Calculated properties

monoclinic Pd3Sn4 in C2/m, no. 12 / r2SCAN meta-GGA / mean atomic volume: 21 Å3/atom